| Formula | Space group | Functional | Result |
|---|---|---|---|
| calcium magnesium dioxide (CaMgO2) | Pmmn, No. 59 | DFT-LDA | unit cell volume (Z = 2) 88.62 Å³; volume per atom 11.08 Å³ |
| In2Al2P3Sb | Amm2 | PET-OMat-S (machine-learned potential) | unit cell volume (16 atoms) 410.6 Å³ |
| Ga3Pt4Ca2Si | P-4m2, No. 115 | r2SCAN meta-GGA | conventional cell volume (Z = 1) 183.0 Å³ |
| C10H10O4S2 | P-1, No. 2 | r2SCAN+D3(BJ) | unit cell volume 252.8 Å³; number of formula units Z 1; volume per atom 9.725 Å³ |
| Zn2AgV | P4/mmm, No. 123 | HSE06 hybrid DFT | unit cell volume 59.07 Å³; number of formula units Z 1; volume per atom 14.77 Å³ |
| MnMg14CaO16 | P4/mmm, No. 123 | r2SCAN+U | unit-cell volume 311.7 Å³; number of formula units Z 1 |
| Er2Ba3P4S16 | Pbcn, No. 60 | rev-vdW-DF2 | conventional cell volume (100 atoms) 2438 Å³; volume per atom 24.38 Å³ |
| AlGa3N4 | Pm-3m | DFT (PBEsol) | unit cell volume (8 atoms) 73.19 Å³ |
| CaRhPdP2 | I-4m2 | r2SCAN meta-GGA | cell volume 160.2 Å³; number of formula units Z 2 |
| AlIn2TeSe2 | Cm, No. 8 | r2SCAN+D3(BJ) | volume of the conventional unit cell (24 atoms) 721.0 Å³; volume per atom 30.04 Å³ |
| PtEuGe3 | I4mm, No. 107 | DFT (PBEsol) | unit cell volume (10 atoms) 196.4 Å³ |
| Mn4NiCuO8 | F-43m, No. 216 | MACE-MPA-0 (machine-learned potential) | unit cell volume 634.4 Å³; number of atoms in the cell 56 |
| Ni4Zr3Ge2Si2 | Immm, No. 71 | HSE06 hybrid DFT | unit cell volume (22 atoms) 317.7 Å³ |
| disodium trititanate (Na2Ti3O7) | P2_1/m, No. 11 | PBE+D3 | conventional cell volume 289.4 Å³; number of formula units Z 2 |
| Ni2Cu7 | P-31m | HSE06 hybrid DFT | unit cell volume (9 atoms) 103.9 Å³ |
| Ta2Zr | Fd-3m, No. 227 | DFT (PBEsol) | unit cell volume 471.5 Å³; number of formula units Z 8 |
| α-ZrBa2F8 | - | r2SCAN+rVV10 | unit-cell volume 632.3 Å³; number of formula units Z 4 |
| CdCsH3 | Pm-3m, No. 221 | SCAN | volume of the conventional unit cell 78.57 Å³; number of formula units Z 1 |
| B2 RuTi | Pm-3m, No. 221 | HSE06+D3 | unit cell volume (Z = 1) 27.32 Å³ |
| Sc6NiRh5 | Immm | r2SCAN meta-GGA | conventional cell volume 394.1 Å³; number of formula units Z 2 |
| antifluorite dipotassium telluride | - | PET-OMAD-S (machine-learned potential) | cell volume (Z = 4) 530.0 Å³; volume per atom 44.17 Å³ |
| YIn3Sc2N6 | P3m1, No. 156 | DFT-LDA | volume of the conventional unit cell (Z = 1) 146.1 Å³ |
| Na4Mn3US8 | R-3m | r2SCAN meta-GGA | conventional cell volume (hexagonal axes) 963.4 Å³; number of atoms in the cell 48 |
| AlCuCo | Imma, No. 74 | PET-OMat-S (machine-learned potential) | unit cell volume 151.8 Å³; number of formula units Z 4 |